Compound	Space group	Functional	Remark	Intrinsic σ/τ at room temperature [×10¹⁸ per Ω m s]	Intrinsic σ/τ at 600 K [×10¹⁸ per Ω m s]	Intrinsic σ/τ at 900 K [×10¹⁸ per Ω m s]
hexagonal Cu3Pt9B5	P-62m	r2SCAN+SOC	The undoped crystal's own electrons and holes change the coefficient by 10 μV/K or more up to 10²¹ per cm³ at 300 K, up to 10²¹ at 600 K and up to 10²¹ at 900 K, and the second set's often at heavier doping and lower temperature too. Those values, of which some even have their sign reversed, hang on the overlap, and on giving electrons and holes the same relaxation time. r2SCAN can close a real gap. HSE06 gives these bands no gap	170	180	180